NaBaBO<sub>3</sub> in C2/m, 300 K by r²SCAN => cubic forces at classical thermal displacements percent of harmonic 15
Zn<sub>3</sub>BeS<sub>4</sub> in P-43m, 600 K by r²SCAN => cubic forces at classical thermal displacements percent of harmonic 26, four phonon percent of heat carrying phonons scattering 17, tunnelling percent of conductivity 3
Ca<sub>5</sub>In<sub>2</sub>P<sub>6</sub> in Pbam, 600 K by r²SCAN => cubic forces at classical thermal displacements percent of harmonic 27, four phonon percent of heat carrying phonons scattering 11, tunnelling percent of conductivity 20
CaZnP in C2/m, 300 K by r²SCAN => cubic forces at classical thermal displacements percent of harmonic 19, four phonon percent of heat carrying phonons scattering 5, tunnelling percent of conductivity 3
Na<sub>2</sub>PtO<sub>2</sub> in Immm, 600 K by r²SCAN => cubic forces at classical thermal displacements percent of harmonic 28, four phonon percent of heat carrying phonons scattering 21, tunnelling percent of conductivity 3
CaV(CO3)2 in R-3, at 600 K by r2SCAN+U => cubic forces at classical thermal displacements percent of harmonic 18, four phonon percent of heat carrying phonons scattering 23, tunnelling percent of conductivity 16
Rb<sub>3</sub>AuGe<sub>4</sub> in Pmmn, 300 K by r²SCAN => cubic forces at classical thermal displacements percent of harmonic 23, four phonon percent of heat carrying phonons scattering 17, tunnelling percent of conductivity 16
CrAsSe<sub>3</sub> in Pnma, 600 K by r2SCAN+rVV10 => cubic forces at classical thermal displacements percent of harmonic 24, four phonon percent of heat carrying phonons scattering 15, tunnelling percent of conductivity 9
ZnFeSi2O6 in C2/c, at 300 K by r2SCAN+U => cubic forces at classical thermal displacements percent of harmonic 14, four phonon percent of heat carrying phonons scattering 7, tunnelling percent of conductivity 10
SrMg2N2 in P-3m1, at 300 K by r²SCAN => cubic forces at classical thermal displacements percent of harmonic 15, four phonon percent of heat carrying phonons scattering 6, tunnelling percent of conductivity 2
CsVN2 in Fd-3m, at 600 K by r²SCAN => cubic forces at classical thermal displacements percent of harmonic 21, four phonon percent of heat carrying phonons scattering 27, tunnelling percent of conductivity 26
zinc-blende BeO, 600 K by r²SCAN => cubic forces at classical thermal displacements percent of harmonic 17, four phonon percent of heat carrying phonons scattering 15, tunnelling percent of conductivity 0.00
Li<sub>2</sub>Si<sub>2</sub>O<sub>5</sub> in Ccc2, 300 K by r²SCAN => cubic forces at classical thermal displacements percent of harmonic 14, four phonon percent of heat carrying phonons scattering 15, tunnelling percent of conductivity 7
MgCoO<sub>2</sub> in P2<sub>1</sub>/m, 600 K by r2SCAN+U => cubic forces at classical thermal displacements percent of harmonic 22, four phonon percent of heat carrying phonons scattering 10
In<sub>2</sub>AlAs<sub>3</sub> in I-4m2, 600 K by r2SCAN+rVV10 => cubic forces at classical thermal displacements percent of harmonic 24, four phonon percent of heat carrying phonons scattering 24, tunnelling percent of conductivity 2
zincblende MgS, 300 K by r²SCAN => cubic forces at classical thermal displacements percent of harmonic 21, four phonon percent of heat carrying phonons scattering 12, tunnelling percent of conductivity 0.00
AlPSeS<sub>3</sub> in P1, 300 K by r²SCAN => cubic forces at classical thermal displacements percent of harmonic 16, four phonon percent of heat carrying phonons scattering 12, tunnelling percent of conductivity 1
LiTl<sub>2</sub>CuSe<sub>4</sub> in I-4, 300 K by r2SCAN+rVV10 => cubic forces at classical thermal displacements percent of harmonic 25, four phonon percent of heat carrying phonons scattering 19, tunnelling percent of conductivity 2
Ca<sub>2</sub>N<sub>2</sub>F in C2/c, 300 K by r²SCAN => cubic forces at classical thermal displacements percent of harmonic 19, four phonon percent of heat carrying phonons scattering 8, tunnelling percent of conductivity 3
CsBa2Br5 in P21/c, at 300 K by r2SCAN+rVV10 => cubic forces at classical thermal displacements percent of harmonic 25, four phonon percent of heat carrying phonons scattering 13, tunnelling percent of conductivity 39
RhSn<sub>2</sub> in Cmce, 300 K by r²SCAN => cubic forces at classical thermal displacements percent of harmonic 20, four phonon percent of heat carrying phonons scattering 6, tunnelling percent of conductivity 6
VSb<sub>2</sub>Se<sub>4</sub> in C2/m, 600 K by r2SCAN+rVV10 => cubic forces at classical thermal displacements percent of harmonic 29, four phonon percent of heat carrying phonons scattering 13, tunnelling percent of conductivity 16
SrCaGaGeN in P2<sub>1</sub>/m, 300 K by r²SCAN => cubic forces at classical thermal displacements percent of harmonic 18, four phonon percent of heat carrying phonons scattering 6, tunnelling percent of conductivity 4
YCuSeS in P3m1, 300 K by r²SCAN => cubic forces at classical thermal displacements percent of harmonic 22, four phonon percent of heat carrying phonons scattering 11, tunnelling percent of conductivity 3
MnAsO<sub>4</sub> in P2<sub>1</sub>/c, 600 K by r2SCAN+U => cubic forces at classical thermal displacements percent of harmonic 22, four phonon percent of heat carrying phonons scattering 25, tunnelling percent of conductivity 38
Ca<sub>2</sub>InAlSe<sub>5</sub> in Cmc2<sub>1</sub>, 300 K by r2SCAN+rVV10 => cubic forces at classical thermal displacements percent of harmonic 20, four phonon percent of heat carrying phonons scattering 15, tunnelling percent of conductivity 26
Cr<sub>3</sub>Pt in Pm-3n, 300 K by r²SCAN => cubic forces at classical thermal displacements percent of harmonic 14, four phonon percent of heat carrying phonons scattering 5, tunnelling percent of conductivity 2
InGeTe<sub>3</sub> in R-3, 300 K by r2SCAN+rVV10 => cubic forces at classical thermal displacements percent of harmonic 19, four phonon percent of heat carrying phonons scattering 7, tunnelling percent of conductivity 6
ramsdellite TiO<sub>2</sub>, 300 K by r²SCAN => cubic forces at classical thermal displacements percent of harmonic 14, four phonon percent of heat carrying phonons scattering 11, tunnelling percent of conductivity 9
Na<sub>3</sub>BeAlSi<sub>2</sub>O<sub>8</sub> in P2<sub>1</sub>2<sub>1</sub>2, 600 K by r²SCAN => cubic forces at classical thermal displacements percent of harmonic 21, four phonon percent of heat carrying phonons scattering 16, tunnelling percent of conductivity 41
InV(PO4)2 in C2/m, at 600 K by r2SCAN+U => cubic forces at classical thermal displacements percent of harmonic 18, four phonon percent of heat carrying phonons scattering 9, tunnelling percent of conductivity 9
AlIrBr6 in C2, at 300 K by r2SCAN+rVV10 => cubic forces at classical thermal displacements percent of harmonic 16, four phonon percent of heat carrying phonons scattering 7, tunnelling percent of conductivity 1